First-principles data

| crystal | space group | case | theory | remark | result | experimental value |
|---|---|---|---|---|---|---|
| orthorhombic Ag2RbPSe4 | No. 23 | - | r2SCAN+rVV10 | - | effective hole mass parallel to a 0.35 m0; effective mass of holes in the b direction 0.36 m0; c-axis hole effective mass 0.50 m0 | - |
| monoclinic Zn2Pt2Pd3 | No. 12 | - | r2SCAN | - | absorption cross section per particle volume (C_abs/V) for a small sphere immersed in water, 400 to 700 nm 17 μm²/μm³; absorption cross section per particle volume (C_abs/V) for a small sphere immersed in water, 700 to 1350 nm 3.9 μm²/μm³ | - |
| orthorhombic Zn3PtCa4 | No. 25 | - | r2SCAN | - | Bader partial charge averaged over Ca sites 1.32 e; Bader partial charge averaged over Pt sites -1.94 e; Bader partial charge averaged over Zn sites -1.12 e | - |
| monoclinic Cu2CeTl2S4 | No. 12 | - | HSE06 | - | theoretical minimum direct energy gap 1.79 eV; crystal density 6.42 g/cm3; energy relative to the most stable decomposition products 30 meV/atom | - |
| monoclinic In5AuSe8 | No. 5 | - | r2SCAN+rVV10 shifted to the HSE06 gap | - | refractive index at 589 nm for light polarized at 45° to a 3.11; index of refraction at 589 nm for light polarized 44° from the c-axis 3.15; refractive index along the b axis at 589 nm 3.19 | - |
| Ga2AlN2As | P3m1 | at 4 GPa | r2SCAN+SOC | - | density of electronic states g(E) within roughly 0.4 eV on either side of the Fermi level 0.103 states/eV per atom | - |
| orthorhombic Mn2GdO5 | No. 55 | - | r2SCAN+U | - | Weiss temperature 9.8 K | - |
| tetragonal AlCrLa2O6 | No. 123 | - | r2SCAN+SOC | not the ground state | largest single-site spin moment (m_max) 2.732 Bohr magnetons; highest atom-resolved orbital moment mL in absolute value 0.022 Bohr magnetons | - |
| NaAgCuF6 | P42nm | - | r2SCAN | - | magnetic moment per atom 0.00 μB/atom | - |
| Ge17Sb33S50 glass | - | - | r2SCAN+rVV10 | a learned potential made the glass | electronic dielectric constant 10.1; static dielectric constant 20.5 | - |
| MgAlSi | Pnma | - | r2SCAN | - | imaginary part of the interband dielectric function at 3 eV 31; imaginary part of the interband dielectric function at 5 eV 4.8 | - |
| zircon-type yttrium arsenate | No. 141 | - | r2SCAN shifted to the HSE06 gap | - | E_onset (direct absorption, α = 1/μm) 6.49 eV; theoretical absorption threshold measured from the band-gap energy 0.38 eV; E_onset (direct absorption, α = 10/μm) 7.28 eV; direct absorption coefficient at 589 nm 0.00 per μm; photovoltaic efficiency limit of a 0.5 μm film from direct optical transitions 0.0 % | - |
| rhombohedral CaRb2P2O6 | No. 166 | - | r2SCAN | - | nearest-neighbour P–O distance 1.53 Å; nearest-neighbour Ca–O distance 2.34 Å; nearest-neighbour Rb–O distance 2.99 Å | - |
| a-InGaZnO4 | - | tungsten dopant on a gallium site, arithmetic mean over sites | HSE06 | this method failed its lab check; a learned potential made the glass; only 3 of 6 sites gave a value | U_eff (q = +2) 0.45 eV | - |
| CuBS2 | I-42d | - | r2SCAN | - | ordinary index of refraction no (E ⊥ c) 2.806; n (E ∥ c) 2.758 | - |
| orthorhombic Ni5MgAs2 | No. 71 | - | r2SCAN | - | formation energy per atom -0.25 eV/atom | - |
| WMo3Ru4 | P-6m2 | - | OFR2 | - | mean atomic volume 14.5 Å³ per atom | - |
| tetragonal IrMo2Ta3 | No. 123 | - | r2SCAN | - | bare conduction-electron plasma energy Ep 4.42 eV; minimum unscreened plasma energy over polarizations 3.94 eV; first (lowest) plasmon energy 15.83 eV; localised surface plasmon Q factor (−ε1/ε2) for 633 nm light 0.12; percentage of solar radiation absorbed by an opaque slab 36 %; visible light transmission (VLT) through a 10 nm film 13 % | - |
| orthorhombic Al2Bi3Lu3N | No. 42 | - | PET-MAD-S 1.6 (machine-learned potential) | without LO-TO splitting | highest optical phonon frequency at Γ 692 1/cm | - |
| triclinic C10H6Te2 | No. 2 | - | rVV10 | - | average electron effective mass 1.64 m0 | - |
| β-Ga2O3 | C2/m | S on O's site next to interstitial H | r2SCAN | at or just beyond a band edge in HSE06 | (1+/1-) charge transition level above the VBM 3.61 eV | - |
| (Al2O3)0.439(SiO2)0.36(TiO2)0.201 glass | - | - | r2SCAN+rVV10 | a learned potential made the glass | volumetric mass density 3.04 g/cm3 | - |
| tetragonal InCo2U2 | No. 127 | - | r2SCAN | - | absorption cross section per particle volume (C_abs/V) for a small sphere immersed in water, 400 to 700 nm 13 μm²/μm³; absorption cross section per particle volume (C_abs/V) for a small sphere immersed in water, 700 to 1350 nm 4.1 μm²/μm³ | - |
| orthorhombic Ga2Ta3Zr | No. 42 | - | r2SCAN | - | mean atomic volume 17.5 Å³ per atom | - |
| Ba4RhGa3 | Pmm2 | - | r2SCAN | - | ε1 at 633 nm 1.1; imaginary permittivity ε″ at 633 nm 15 | - |
| WFe5 | P-62m | - | PET-OMat-S (machine-learned potential) | - | formation energy per atom 0.11 eV/atom | - |
| rock-salt NaF | Fm-3m | +1.5% biaxial strain in the (111) plane | PBEsol | - | theoretical energy band gap 6.10 eV | unstrained NaF (Fm-3m): band gap = 11.5 eV (approximate) |
| Rh2O3(II)-type indium(III) oxide | - | neutral In vacancy, indium-rich environment | r2SCAN | - | formation energy before geometry optimization 10.29 eV; net moment change 1 Bohr magnetons | - |
| monoclinic Sc2GdRb3O6(10-1) slab | No. 12 | - | r2SCAN | - | surface energy σ 0.48 J m⁻² | - |
| trigonal ZnCd2Mg3Se6 | No. 156 | - | r2SCAN | - | mean atomic volume 26.5 Å³ per atom | - |
| rhombohedral ScY3O6 | No. 148 | Mg replacing Y | r2SCAN with HSE06 band edges | further charges may be stable | no-phonon line energy for electron trapping by the defect in charge state 0 4.95 eV; structural relaxation energy after a defect of charge 0 captures an electron 1.10 eV; average vibrational quantum for electron capture by a centre of charge 0 52 meV; lower bound to the Huang-Rhys S factor for electron capture at a centre in charge state 0 20.9; classical activation energy for non-radiative electron capture by a centre of charge 0 3.39 eV; peak emission energy Eem for electron capture at charge 0 (if radiative) 3.86 eV | - |
| monoclinic Sn2SeSO10 | No. 5 | at 3 gigapascals | SCAN | - | theoretical smallest valence-to-conduction band gap at the same k-point 3.103 eV | - |